Computed values

rutile-type beryllium difluoride / PBE / unit-cell volume (Z = 2) 47.86 Å³ / volume per atom 7.977 Å³